Simulation summary

r2SCAN predicts that N2 Ta1 Ti2 W1 (P4mm, No. 99) has a unit cell volume (6 atoms) of 73.62 Å³.
PBEsol predicts that Ta2WZrC4 (Cmmm) has a unit cell volume of 177.6 Å³, a number of formula units Z of 2 and a volume per atom of 11.10 Å³.
r2SCAN predicts that Ca4 S1 Sb2 (I-42d, No. 122) has a unit-cell volume of 797.1 Å³ and a number of atoms in the cell of 28.
HSE06 predicts that Au2 Ga1 Y3 (P4/mmm, No. 123) has a volume of the unit cell of 138.9 Å³ and a number of atoms in the cell of 6.
r2SCAN+U gives Fe1 O6 Sb1 Sr2 (P21/c, No. 14) a unit cell volume (Z = 2) of 249.6 Å³.
r2SCAN gives Ag1 Au1 In1 (Ima2, No. 46) a cell volume V (Z = 4) of 235.8 Å³ and a volume per atom of 19.65 Å³.
r2SCAN+rVV10 gives Ba2 In3 Mg1 (Cm, No. 8) a cell volume V of 388.7 Å³ and a number of atoms in the cell of 12.
r2SCAN gives Hf1 O6 Rh1 Sr2 (P21/c, No. 14) a conventional cell volume of 256.2 Å³ and a number of atoms in the cell of 20.
SevenNet-l3i5 (machine-learned potential) gives Ga1 Li1 S4 V1 (Imma, No. 74) a conventional cell volume (28 atoms) of 524.6 Å³ and a volume per atom of 18.73 Å³.
r2SCAN predicts that KHo(CO3)2 (C2/c) has a volume of the conventional unit cell of 513.2 Å³ and a number of atoms in the cell of 40.
r2SCAN-L gives Bi1 In1 (P4/nmm, No. 129) a unit cell volume (4 atoms) of 127.0 Å³ and a volume per atom of 31.74 Å³.
r2SCAN+rVV10 predicts that Cl1 O4 S1 Sb1 (P-1, No. 2) has a cell volume of 246.8 Å³ and a number of atoms in the cell of 14.
PBEsol predicts that Al1 As3 In3 Sb1 (R3m, No. 160) has a conventional cell volume (hexagonal axes, 24 atoms) of 681.4 Å³ and a volume per atom of 28.39 Å³.
r2SCAN predicts that Sr3MgTa2O9 (P-3m1) has a volume of the conventional unit cell of 192.6 Å³ and a number of atoms in the cell of 15.
GFN1-xTB (tight binding) gives C6 Nb1 Ti5 (P-3m1, No. 164) a cell volume of 112.1 Å³ and a number of formula units Z of 1.
r2SCAN predicts that Ti4SiC3 MAX phase has a unit-cell volume of 184.8 Å³ and a number of formula units Z of 2.